Calculated properties

a-Al30.5Mg14.4O45.2N9.9 by DFT-r2SCAN (remark: a learned potential made the glass) -> ε_s 10.073
amorphous tantalum lanthanum oxide (Ta0.7La0.3O2.2) by DFT-r2SCAN (remark: a learned potential made the glass) -> ε_s 20.7
a-S-Ge (42 at.% Ge, balance S) by DFT-r2SCAN (remark: a learned potential made the glass) -> ε_s 11.414
a-Se-Ge-Si-Ga (25 at.% Ge, 20 at.% Si and 11 at.% Ga, balance Se) by DFT-r2SCAN (remark: a learned potential made the glass) -> ε_s 14.5
amorphous Al74Hf16Lu10 oxide by DFT-r2SCAN (remark: a learned potential made the glass) -> ε_s 11.316
amorphous tin gallium aluminum zinc oxide (Sn0.62Ga0.27Al0.06Zn0.05O1.785) by DFT-r2SCAN (remark: a learned potential made the glass) -> ε_s 13.6
amorphous Zr56Nb26Hf18 oxide by DFT-r2SCAN (remark: a learned potential made the glass) -> ε_s 22.935
a-Te-Ge-Se-As (26 at.% Ge, 25 at.% Se and 5 at.% As, balance Te) by DFT-r2SCAN (remark: a learned potential made the glass) -> ε_s 18.722
amorphous Hf52Y48 oxynitride with 43% N by DFT-r2SCAN (remark: a learned potential made the glass) -> ε_s 23.893
a-(Si0.74Te0.26)O2 by DFT-r2SCAN (remark: a learned potential made the glass) -> ε_s 6.230
a-Se-S-Si-Ge (14 at.% S, 8 at.% Si and 6 at.% Ge, balance Se) by DFT-r2SCAN (remark: a learned potential made the glass) -> ε_s 6.746
amorphous Sb34Sn8Se58 by DFT-r2SCAN (remark: a learned potential made the glass) -> ε_s 35.152
a-Hf27.4Al8.2O59.3N5.2 by DFT-r2SCAN (remark: a learned potential made the glass) -> ε_s 17.985
a-B0.667C0.333:H (40 at.% H, mass density 1.297 g cm⁻³) by DFT-r2SCAN (remark: a learned potential made the glass) -> ε_s 4.967
amorphous aluminum phosphorus silicon oxide (Al0.54P0.23Si0.23O1.845) by DFT-r2SCAN (remark: a learned potential made the glass) -> ε_s 5.229
amorphous aluminum silicon boron oxide (Al0.57Si0.26B0.17O1.63) by DFT-r2SCAN (remark: a learned potential made the glass) -> ε_s 5.890